Computed values

Calculations on the (010) facet of IrSb2 in P2_1/c (top layer Sb, then Ir, from the bulk band edges) with r2SCAN yield a surface electron affinity of 4.5 eV.
Calculations on the (01-12) facet of takedaite (calcium orthoborate) (top layer O, then Ca, from the bulk band edges) with r2SCAN yield a surface electron affinity of 0.2 eV.
Calculations on the (100) facet of indium titanate in Pnma (top layer O, then In, O, O and InTi, from the bulk band edges) with r2SCAN yield a surface electron affinity of 4.5 eV.
Calculations on the (110) facet of BiLuO4 in C2/c (top layer O, then Bi, from the bulk band edges) with HSE06 yield a surface electron affinity of 5.3 eV.
With HSE06, we obtain for the (10-1) facet of C16H14FeN6S4 in P-1 (top layer S, then S (out of CS), C (out of CS), H, C and H3N, from the bulk band edges) a surface electron affinity of 4.1 eV.
With r²SCAN+rVV10, we obtain for the (0001) facet of HgP2 in P6_3/mmc (top layer P, then P, from the bulk band edges) a surface electron affinity of 4.7 eV.
Calculations on the (100) surface of B20 RuGe in P213 (ending in Ru over Ge, from the bulk band edges) with HSE06 yield a surface electron affinity of 4.0 eV.
Calculations on the (110) facet of PbCO2Cl in C2/m (4.1 Å slab) with HSE06 yield a surface electron affinity of 3.1 eV.